Q: What does GGA-PBEsol give for cubic GeSe2 (germanium diselenide) (Pa-3)?
A: The unit cell volume is 290.2 Å³, the number of atoms in the cell is 12 and the volume per atom is 24.19 Å³.

Task: estimate the DFT-LDA result for tetragonal RhIrTi2Sb2 (P-4m2).
Answer: unit cell volume (Z = 1) 110.4 Å³

Task: estimate the GGA-PBEsol result for Co4Pt5Zn (P4/mmm).
Answer: unit cell volume 131.4 Å³, number of formula units Z 1 and volume per atom 13.14 Å³

Task: estimate the GGA-PBE result for orthorhombic Ni4Nb3C7 (Cmcm).
Answer: unit cell volume (Z = 4) 535.9 Å³

Task: estimate the BEEF-vdW result for FeMn (Pmma) (remark: doubtful).
Answer: unit cell volume 41.92 Å³ and number of formula units Z 2

Task: estimate the r²SCAN result for VCr7 (I4/mmm).
Answer: unit cell volume (16 atoms) 184.3 Å³ and volume per atom 11.52 Å³

Q: What does GGA-PBEsol give for LaThW2B8 (Amm2)?
A: The unit cell volume (24 atoms) is 269.2 Å³ and the volume per atom is 11.22 Å³.

Task: estimate the r2SCAN+D3(BJ) result for hexagonal AlBNAs (P-6m2).
Answer: unit cell volume (Z = 1) 62.59 Å³

Q: What does DFT-LDA give for rhombohedral Zr5C3Si2 (R-3m)?
A: The unit cell volume (hexagonal axes) is 448.6 Å³ and the number of atoms in the cell is 30.

Q: What does DFT-LDA give for Cu2Cd2N (P4/mmm)?
A: The unit cell volume (Z = 1) is 73.97 Å³.

Q: What does r²SCAN give for MoPt2Se4STe (Cm)?
A: The unit cell volume is 396.6 Å³ and the number of formula units Z is 2.

Task: estimate the r²SCAN result for HgCd3S2Se2 (Pmm2).
Answer: unit cell volume 217.9 Å³, number of formula units Z 1 and volume per atom 27.23 Å³

Q: What does r²SCAN give for orthorhombic CdCs2Ge4 (Fddd)?
A: The unit cell volume (56 atoms) is 2152 Å³ and the volume per atom is 38.42 Å³.

Task: estimate the GGA-PBE result for tetragonal InIr5Sc4 (P4/m).
Answer: unit cell volume 168.6 Å³ and number of formula units Z 1

Q: What does r2SCAN+rVV10 give for Rb2AgVSe4 (Fddd)?
A: The unit cell volume is 1935 Å³ and the number of atoms in the cell is 64.

Q: What does GGA-PBEsol give for La2Bi (I4/mmm)?
A: The unit cell volume (12 atoms) is 392.4 Å³ and the volume per atom is 32.70 Å³.

Q: What does r²SCAN give for RbNbF3 (Pm-3m)?
A: The unit cell volume is 84.65 Å³, the number of atoms in the cell is 5 and the volume per atom is 16.93 Å³.

Task: estimate the PET-OMat-S (machine-learned potential) result for hexagonal CdMgCaS3 (P-62m).
Answer: unit cell volume (12 atoms) 277.4 Å³ and volume per atom 23.12 Å³

Task: estimate the r²SCAN result for orthorhombic Pd5NiGeSi2 (Amm2).
Answer: unit cell volume (Z = 2) 251.4 Å³ and volume per atom 13.97 Å³

Task: estimate the r²SCAN result for cubic AlIrCoV (F-43m).
Answer: unit cell volume 207.0 Å³ and number of atoms in the cell 16

Task: estimate the GGA-PBEsol result for trigonal U2SbN2 (P-3m1).
Answer: unit cell volume (Z = 1) 89.96 Å³

Q: What does r²SCAN give for rhombohedral AgLaO3 (R-3c)?
A: The unit cell volume (hexagonal axes, 30 atoms) is 404.4 Å³.

Q: What does r2SCAN+rVV10 give for orthorhombic CuNa2Sb (Cmcm)?
A: The unit cell volume is 382.9 Å³ and the number of formula units Z is 4.

Q: What does PET-OMat-S (machine-learned potential) give for orthorhombic Cu3Ni2Zr (Cmmm)?
A: The unit cell volume is 161.0 Å³ and the number of atoms in the cell is 12.